Computed values

Crystal  Symmetry  Case  Functional  Remark  DOS near EF (about ±0.2 eV) [states/eV per atom]  Spin polarization around the Fermi energy [%]  Maximum local spin moment [Bohr magnetons]
CrRh2  P6_3/mmc  (10-10) face, t_film = 6.9 Å  GAM  doubtful  1.228  5.91  2.948